DFT results

crystal; space group; case; functional; remark; midgap formation energy [eV]
tetragonal CuGa3As2Te2; P-4m2; vacant gallium site (Va_Ga), Wyckoff position 1d (0, 0, 0.5), growth conditions most favorable for the defect; r²SCAN+rVV10 with HSE06 band edges; further charges may be stable; 1.46
monoclinic K3Cd2SbO6; C2/m; manganese at the antimony position (Mn_Sb), at the chemical potential limit most favorable to the defect; r²SCAN with HSE06 band edges; -; 2.11
hexagonal Sr3Ta6Si4O26; P-62m; iron at the tantalum position (Fe_Ta), at the chemical potential limit most favorable to the defect; r²SCAN with HSE06 band edges; further charges may be stable; 1.47
monoclinic SrAl4O7; C2/c; native oxygen interstitial (O_i), at the chemical potential limit most favorable to the defect; r²SCAN with HSE06 band edges; further charges may be stable; 1.84
AlAs; -; antisite aluminum on the arsenic sublattice (Al_As), at the chemical potential limit most favorable to the defect; r²SCAN with HSE06 band edges; -; 3.10
monoclinic InSbSe; Cm; hydrogen at an interstitial site (H_i), at the chemical potential limit most favorable to the defect; r²SCAN+rVV10 with HSE06 band edges; -; 1.48
orthorhombic PbUO4; Pbcm; antisite uranium on the lead sublattice (U_Pb), at the chemical potential limit most favorable to the defect; r²SCAN with HSE06 band edges; further charges may be stable; 1.01
antiperovskite Ca3BiN; Pm-3m; oxygen at the bismuth position (O_Bi), at the chemical potential limit most favorable to the defect; r²SCAN with HSE06 band edges; -; 2.53
rhombohedral Mg2BrCl3; R-3m; sulfur at the chlorine position (S_Cl), at the chemical potential limit most favorable to the defect; r²SCAN+rVV10 with HSE06 band edges; -; 1.05
rhombohedral NaHf2(AsO4)3; R-3c; silicon at the arsenic position (Si_As), at the chemical potential limit most favorable to the defect; r²SCAN with HSE06 band edges; further charges may be stable; 0.30
MgZn7O8; Cm; Li on Mg's site, in the growth that favours it most; r²SCAN with HSE06 band edges; further charges may be stable; 0.67
LiMg4Os2H13; P63/mmc; Zn on Li's site, in equilibrium with the phases into which the crystal would decompose; r²SCAN with HSE06 band edges; -; 1.05
alpha-GeSe; -; oxygen at the selenium position (O_Se), at the chemical potential limit most favorable to the defect; r²SCAN+rVV10 with HSE06 band edges; -; 1.14
monoclinic BaRh2Si9; C2/c; germanium at the silicon position (Ge_Si), 4e site at (0, 0.75, 0.25), most favorable growth conditions for the defect; r²SCAN with HSE06 band edges; -; 0.31
rhombohedral WS2; -; native sulfur interstitial (S_i), at the chemical potential limit most favorable to the defect; r²SCAN+rVV10 with HSE06 band edges; -; 3.43
orthorhombic YSi3N5; P212121; vacant yttrium site (Va_Y), at the chemical potential limit most favorable to the defect; r²SCAN with HSE06 band edges; -; 3.59
trigonal SrZn2Sb2; P-3m1; vanadium at the zinc position, at the chemical potential limit most favorable to the defect; r²SCAN+rVV10 with HSE06 band edges; further charges may be stable; 0.64
Na3AgO2; Ibam; Mg on Na's site, site 4a at 0 0 0.25, in the growth that favours it most; r²SCAN with HSE06 band edges; -; 1.66
monoclinic CuPt2S4; P2/m; oxygen at the sulfur position (O_S), lattice site 2n, (x, y, z) = (0.24, 0.5, 0.78), synthesis conditions where the defect forms most readily; r²SCAN with HSE06 band edges; -; 1.40
trigonal Ba3CdTa2O9; P-3m1; vacant tantalum site (Va_Ta), at the chemical potential limit most favorable to the defect; r²SCAN with HSE06 band edges; -; 2.82
La4Si2O7Se3; I41/amd; Si vacancy, in the growth that favours it most; r²SCAN with HSE06 band edges; further charges may be stable; 2.38
double perovskite Sr2MgUO6; -; nitrogen at the oxygen position (N_O), 4e site at (0.18, 0.21, 0.46), most favorable growth conditions for the defect; r²SCAN with HSE06 band edges; further charges may be stable; 3.67
ilmenite-type ZnGeO3; -; antisite zinc on the germanium sublattice (Zn_Ge), at the chemical potential limit most favorable to the defect; r²SCAN with HSE06 band edges; -; 2.84
monoclinic AlTaO4; C2/m; magnesium at the aluminum position (Mg_Al), at the chemical potential limit most favorable to the defect; r²SCAN with HSE06 band edges; -; 0.57